DFT results

| Crystal | Space group | Case | Functional | Remark | Result |
|---|---|---|---|---|---|
| RbSe2Y | R-3m | - | r2SCAN+rVV10 | - | electric field gradient Vzz at Se -0.28 ×10²¹ V/m²; quadrupole asymmetry parameter for selenium 0.00 |
| AsO5ScSr | C2/c | - | HSE06 | - | calculated smallest direct band-gap energy Eg,dir 4.76 eV; calculated band gap including spin-orbit coupling 4.76 eV |
| CuNiPt6 | C2/m | - | r2SCAN | - | electric field gradient Vzz at Ni -7.20 ×10²¹ V/m²; quadrupole asymmetry parameter for nickel 0.42; size of the Ni NMR quadrupolar coupling CQ 28.2 MHz; highest nuclear quadrupole resonance frequency of nickel 14.5 MHz; electric field gradient Vzz at Cu 0.71 ×10²¹ V/m²; quadrupole asymmetry parameter for copper 0.49 |
| B8Si2Y5 | P4/mbm | - | r2SCAN | - | electronic density of states at the Fermi level N(EF) 0.29 per eV per atom |
| Ba2Cu2HfSe5(10-1) | C2/m | top layer Cu, then Se, from the bulk band edges | HSE06 | - | surface ionisation energy 5.05 eV |
| N2OTi2 | Fmmm | - | r2SCAN | - | average volume per atom 14.1 Å³/atom |
| AgIn3P2Te2 | P-4m2 | hydrogen interstitial defect, growth conditions most conducive to defect formation | r2SCAN+rVV10 with HSE06 band edges | - | defect formation energy with EF halfway between the VBM and CBM 1.53 eV |
| Li4O6PdPu | C2 | - | r2SCAN+U | - | E_hull 60 meV/atom; density ρ 6.42 g/cm3 |
| Ti4N5 | I4/m | (110) surface, ending in half a plane of N over Ti and N | r2SCAN | - | surface energy σ 1.74 J m-2 |
| Cu2GeS2Te2Zn | Pmn21 | - | perturbation theory (r2SCAN) | - | AMSET input high-frequency relative permittivity 9.9 |
| HNbSSe | P3m1 | (3,3) superlattice | rVV10 | - | hole conductivity effective mass (directional harmonic mean) 1.411 m_0; arithmetic mean of the Voigt and Reuss shear moduli 32.57 GPa; Hill Young's modulus EH 81.73 GPa; Hill-averaged Poisson ratio 0.255 |
| AlNb4Ti4 | Fmmm | - | r2SCAN | - | intraband plasma frequency 2.32 eV; Fermi-surface rms average of vF 1.93 ×10⁵ m/s; ρλ 19.3 ×10⁻¹⁶ Ω m²; smallest principal plasma frequency 1.74 eV; max. plasma freq. 2.74 eV; ρλ along the most favorable axis 15.2 ×10⁻¹⁶ Ω m² |
| AgFeO6Si2 | C2/c | - | r2SCAN+U | - | bulk modulus 135 GPa |
| HfTi4Te10 | P-3m1 | - | rev-vdW-DF2 | - | average volume per atom 27.2 Å³/atom |
| Rh | Fm-3m | spin-orbit: if heavy | anisotropic Eliashberg theory in r2SCAN | - | Tc (anisotropic Eliashberg, r2SCAN, any SOC correction included) 0.6 K |
| Al19Ni44P10Ti27 glass | - | - | r2SCAN | a learned potential made the glass; some cells are partly ordered | density ρ 5.99 g/cm3 |
| Pd3TiZn2 | P4/mmm | - | LDA | - | density of states within about 0.2 eV of the Fermi energy 0.588 states/eV per atom; highest spin magnetic moment among all atomic sites 0.000 μB |
| Ca3LiO6Ru | R-3c | - | r2SCAN | - | E_hull 0.0 meV/atom; E_coh 5.35 eV/atom; density ρ 4.11 g/cm3 |
| cubic InSb(100)/L-Mg2NF(001) | - | - | r2SCAN+rVV10 | - | work per unit area to separate the interface into two free surfaces 0.63 J m-2; shortest interatomic distance across the interface 2.28 angstrom; dipole-induced potential shift at the interface 1.40 eV |
| Fe9Mo2Nb | R-3m | - | r2SCAN | - | n(Nb 4d) per atom summed over filled states 4.3; EF-referenced center of mass of the occupied Nb 4d partial DOS -2.57 eV; n(Mo 4d) per atom summed over filled states 5.4; EF-referenced center of mass of the occupied Mo 4d partial DOS -2.40 eV; n(Fe 3d) per atom summed over filled states 6.7; EF-referenced center of mass of the occupied Fe 3d partial DOS -2.70 eV |
| Ag2BaSe4Sn | I222 | potassium replacing barium, growth conditions most conducive to defect formation | r2SCAN+rVV10 with HSE06 band edges | Its formation energy is below zero at every Fermi level, so either the crystal takes up this defect in bulk, or a competing phase that would limit it isn't listed | defect formation energy with EF halfway between the VBM and CBM -0.69 eV |
| Al4Ir | C2/m | - | r2SCAN | - | bulk modulus 125 GPa |
| HfRh2Zr6 | C2/m | - | r2SCAN | - | abs. cross section per particle volume (small sphere in water, 400–700 nm) 14 μm²/μm³; abs. cross section per particle volume (small sphere in water, 700–1350 nm) 4.3 μm²/μm³ |
| La4RhAu3 | Pmm2 | - | r2SCAN | - | bulk modulus 71 GPa |